Calculated properties

Within DFT-r2SCAN, monoclinic intermetallic HfTi<sub>4</sub>Ru (#12) is found to have an energy above hull of 17 meV/atom, a cohesive energy of 5.51 eV/atom, a states at Fermi level of 0.80 per eV per atom, an unenhanced Sommerfeld coefficient of 11.40 mJ/(mol K²), a density of 7.65 g/cm³ and a formation energy with spin-orbit coupling of -0.282 eV/atom.

Within DFT-r2SCAN, hexagonal intermetallic LaPt<sub>4</sub>Al<sub>6</sub> (#187) is found to have an energy above hull of 12 meV/atom, a cohesive energy of 5.49 eV/atom, a states at Fermi level of 0.38 per eV per atom, an unenhanced Sommerfeld coefficient of 9.9 mJ/(mol K²), a density of 9.58 g/cm³ and a formation energy with spin-orbit coupling of -1.097 eV/atom.

Within DFT-r2SCAN, hexagonal intermetallic Pd<sub>2</sub>Zn<sub>4</sub>GaAl (#187) is found to have an energy above hull of 58 meV/atom, a cohesive energy of 2.94 eV/atom, a states at Fermi level of 0.21 per eV per atom, an unenhanced Sommerfeld coefficient of 4.00 mJ/(mol K²) and a density of 7.72 g/cm³.

Within DFT-r2SCAN, hexagonal barium rhodium germanide BaRh<sub>3</sub>Ge<sub>2</sub> (#191) is found to have an energy above hull of 6 meV/atom, a cohesive energy of 5.06 eV/atom, a states at Fermi level of 0.27 per eV per atom, an unenhanced Sommerfeld coefficient of 3.84 mJ/(mol K²) and a density of 8.94 g/cm³.